DFT results

[LDA] CoCu2Pt2Pd4 (Imm2): theoretical band gap Eg = 0.00 eV